When FePt₈Ga₇Sn₈ (F4̄3m) is calculated with r2SCAN meta-GGA, the mass density is 10.63 g/cc, the formation energy with respect to competing phases is 29 meV atom⁻¹, the crystal binding energy relative to isolated atoms is 4.50 eV/atom and the Fermi-level density of states is 0.38 per eV per atom. We ran r2SCAN+rVV10 on Ca₄Bi₂O₉ (P3̄c1) and found that its mass density is 5.59 g/cc, its formation energy with respect to competing phases is 14 meV atom⁻¹ and its crystal binding energy relative to isolated atoms is 4.95 eV/atom. We ran r2SCAN+rVV10 on glassy Se₆₈Ge₁₆Sb₁₆ (remark: a learned potential made the glass) and found that its ρ is 4.565 g/cc, its Young's modulus (Y) is 15.817 GPa, its average coordination number is 2.523, its average distance between bonded atoms is 2.478 Å and its formation energy per atom is -0.169 eV/atom. When Sr5Ga2Bi (I4/mcm) is calculated with r2SCAN+rVV10, the mass density is 4.63 g/cc, the formation energy with respect to competing phases is -5 meV atom⁻¹, the crystal binding energy relative to isolated atoms is 2.92 eV/atom and the Fermi-level density of states is 0.38 per eV per atom. We ran DFT-LDA on KCo₂N₂ (I4/mcm) and found that its mass density is 3.89 g/cc, its formation energy with respect to competing phases is 19 meV atom⁻¹ and its Fermi-level density of states is 0.72 per eV per atom. We ran r2SCAN+U on Cu4Mg3MoO8 (R-3m) and found that its mass density is 4.94 g/cc and its formation energy with respect to competing phases is 66 meV atom⁻¹. We ran r2SCAN+rVV10 on glassy Te₄₉S₂₃Si₁₆Sb₁₂ (remark: a learned potential made the glass) and found that its ρ is 4.39 g/cc. We ran r2SCAN meta-GGA on Ti₃Al₂O (P4₁32) and found that its mass density is 4.35 g/cc, its formation energy with respect to competing phases is -48 meV atom⁻¹, its crystal binding energy relative to isolated atoms is 5.30 eV/atom and its Fermi-level density of states is 0.37 per eV per atom.